DFT results

Task: estimate the isotropic Eliashberg theory in r²SCAN result for rhombohedral Ti₂CN in R3̄m, No. 166.
Answer: isotropic Eliashberg Tc (r2SCAN) 2.0 K

Task: estimate the isotropic Eliashberg theory in r²SCAN result for trigonal In₂PdTe₃ in P3̄m1, No. 164.
Answer: isotropic Eliashberg Tc (r2SCAN) 3.7 K

Task: estimate the isotropic Eliashberg theory in r²SCAN result for tetragonal RhLi₄H₄ in I4/m, No. 87.
Answer: isotropic Eliashberg Tc (r2SCAN) 0.0 K

Task: estimate the isotropic Eliashberg theory in r²SCAN result for tetragonal HgTh₂ in I4/mcm, No. 140.
Answer: isotropic Eliashberg Tc (r2SCAN) 1.2 K

Task: estimate the isotropic Eliashberg theory in r²SCAN result for rhombohedral Sn₃CdP₈ in R3̄, No. 148.
Answer: isotropic Eliashberg Tc (r2SCAN) 0.0 K

Task: estimate the isotropic Eliashberg theory in r²SCAN result for cubic PbSc₃C in Pm3̄m, No. 221.
Answer: isotropic Eliashberg Tc (r2SCAN) 0.0 K

Q: What does isotropic Eliashberg theory in r²SCAN give for TiBe2B2 in P-3m1?
A: The isotropic Eliashberg Tc (r2SCAN) is 6.7 K.

Task: estimate the isotropic Eliashberg theory in r²SCAN result for hexagonal Al₂Ba₂GeSi in P6̄m2, No. 187.
Answer: isotropic Eliashberg Tc (r2SCAN) 8.4 K

Q: What does isotropic Eliashberg theory in r²SCAN give for TiGeSi in Cmcm?
A: The isotropic Eliashberg Tc (r2SCAN) is 0.0 K.

Task: estimate the isotropic Eliashberg theory in r²SCAN result for hexagonal GaCaSi in P6̄m2, No. 187.
Answer: isotropic Eliashberg Tc (r2SCAN) 7.6 K

Q: What does isotropic Eliashberg theory in r²SCAN give for hexagonal In₂Ca in P6₃/mmc, No. 194?
A: The isotropic Eliashberg Tc (r2SCAN) is 0.0 K.